Sr4Ru2O9 (P321, trigonal); DFT (r2SCAN); volume of the unit cell (Z = 3) 654.3 Å³; volume per atom 14.54 Å³
Ti3O4 (I4/mmm, tetragonal); DFT (r2SCAN); volume of the unit cell (14 atoms) 138.8 Å³
LaY5Sn3N2 (Imm2); SevenNet-0 (machine-learned potential); volume of the unit cell 568.9 Å³; number of formula units Z 2
ordered ZnSe0.2Te0.8 (I-4, tetragonal); r2SCAN+rVV10; volume of the unit cell 537.8 Å³; number of atoms in the cell 20